Simulation summary

DFT-r2SCAN run on Lu2FeCoC2 [No. 115] finished: net magnetic moment = 0.00 μB per formula unit
DFT-PBEsol run on SrCeBiAuO6 [No. 6] finished: magnetic moment per formula unit = 0.00 μB
DFT-PBEsol run on Mg2Mn2S3Se [R3m] (remark: not the ground state) finished: total moment μ_tot = 10.0 μB per formula unit
DFT-r2SCAN run on Ba4HfRu3O12 [No. 166] finished: magnetic moment per formula unit = 0.00 μB
r2SCAN+rVV10 run on InGa2Te3 [No. 12] finished: total magnetic moment = 0.00 μB/formula unit
DFT-r2SCAN run on Ca(OH)F [P21/m] finished: magnetic moment = 0.00 μB/formula unit
r2SCAN+rVV10 run on CdZnTe2 [P-4m2] finished: net magnetic moment = 0.00 μB/formula unit
DFT-r2SCAN run on CdZn2Sb3 [No. 61] finished: magnetic moment = 0.00 μB per formula unit
DFT-PBE run on Hf2CuBr [No. 129] finished: magnetic moment per formula unit = 0.00 μB
r2SCAN+rVV10 run on Th2Te3Se [No. 11] finished: net magnetic moment = 0.00 μB/formula unit
DFT-r2SCAN run on NaLiAu [No. 69] finished: net magnetic moment = 0.00 μB per formula unit
DFT-r2SCAN run on Rb2AgF4 [No. 139] finished: magnetic moment = 0.99 μB per formula unit
r2SCAN+rVV10 run on BaTi4Te8 [No. 166] finished: net moment m per formula unit = 2.14 μB
DFT-r2SCAN run on NaAgFeBr4 [No. 10] (remark: another spin order may be lower) finished: total magnetic moment = 4.00 μB per formula unit
DFT-r2SCAN run on Eu3Ag2In9 [No. 71] finished: net moment = 0.00 μB/formula unit
DFT-r2SCAN run on Na3TiPt2 [No. 123] finished: total magnetic moment = 0.00 μB per formula unit
DFT (LDA) run on LaPdMnGe2 [I-4m2] finished: total spin moment = 3.21 μB/formula unit
WC run on TiVO4 [No. 4] finished: net moment m per formula unit = 0.98 μB
DFT-PBE run on Na2SiO3 [No. 36] finished: net moment per formula unit = 0.00 μB
DFT-r2SCAN run on Co5WSi4 [No. 123] (remark: another spin order may be lower) finished: total spin moment = 4.17 μB per formula unit
DFT-r2SCAN run on CaTa2Ni4 [No. 139] (remark: the magnetic order is undecided) finished: magnetic moment = 0.38 μB/formula unit
DFT-PBEsol run on Sc2Pt6B [No. 225] finished: net magnetic moment = 0.00 μB/formula unit
r2SCAN+rVV10 run on Bi2MnTe3I2 [No. 166] finished: magnetic moment = 5.00 μB/formula unit
r2SCAN+rVV10 run on HI [No. 198] finished: net moment per formula unit = 0.00 μB